Computed values

Formula	Symmetry	System	Functional	Cubic anharmonic force as a percentage of the harmonic force at classical thermal displacements	Four-phonon scattering as a percentage of all scattering of heat-carrying phonons	Percentage contribution of tunneling to thermal conductivity
TcO2	P21/c, no. 14	temp. 600 K	r²SCAN	19	5	4
NbIr3	Pm-3m, no. 221	temp. 300 K	r²SCAN	12	23	0.00